Simulation summary

compound & symmetry & system & theory & remark & result \\
\hline
AgNNi$_3$ & Pm$\bar{3}$m, No. 221 & +3% biaxial strain in (001), no Poisson relaxation & r²SCAN & - & min. optical phonon freq. at Γ (imag. as negative) 134.2 cm⁻¹ \\
ZrTi2SnS8 & P2/m & +0.75% biaxial strain in the (001) plane & HSE12s & - & calculated E$_g$^dir 1.284 eV \\
RbNaCeO3 & P21/m & - & r²SCAN & - & E$_{hull}$ 63 meV atom⁻¹; cohesive energy 4.94 eV per atom; ρ 4.46 g/cm³ \\
Ca$_3$CuSn$_3$ & C2/m, No. 12 & - & r²SCAN & - & V/N 26.8 Å³/atom \\
AcCe$_3$La$_2$N$_6$ & C2/m, No. 12 & - & r²SCAN & - & resistivity–mean free path product along the worst axis 42.2 ×10⁻¹⁶ Ω m² \\
C$_{16}$H$_{17}$AlBrNS & P$\bar{1}$, No. 2 & - & r²SCAN+rVV10 shifted to the HSE06 gap & - & n$_∞$ 1.85; clamped-ion dielectric permittivity ε(∞) 3.44; 589 nm refractive index 1.93; long-wavelength Δn 0.507; birefringence Δn at 589 nm 0.621; constringence 13 \\
Ag$_3$Ca$_4$Li & Pmm2, No. 25 & - & r²SCAN & - & ΔE$_f$ -0.23 eV per atom \\
C$_5$H$_4$CuN$_2$O$_4$ & P2$_1$/c, No. 14 & - & r²SCAN+rVV10 & - & electron DOS effective mass 29 m0; 300 K effective density of conduction-band states N$_C$ 4e+21 per cm³; separation between the lowest conduction band and the next one of the same spin 0.00 eV; effective mass of holes 2.9 m0; hole effective mass parallel to the layers 1.9 m0; valence band DOS mass 3.9 m0 \\
La5RhIn2 & Pbam & - & r²SCAN & - & avg. Bader charge (La) 1.11 e; avg. Bader charge (Rh) -2.04 e; avg. Bader charge (In) -1.76 e \\
CdGeI$_4$ & C2/m, No. 12 & - & r²SCAN+rVV10 & - & Bader volume averaged over Cd sites 18.6 Å3; Bader volume averaged over Ge sites 19.2 Å3; Bader volume averaged over I sites 44.1 Å3 \\
NdBiO2Cl2 & P4/nmm & - & r²SCAN & 4f levels left out & calculated energy gap 3.18 eV \\
Tm(10$\bar{1}$0)/trigonal SiO$_2$(10$\bar{1}$0) interface & - & - & r²SCAN+rVV10 & - & shortest nearest-neighbour distance across the interface 2.17 angstrom \\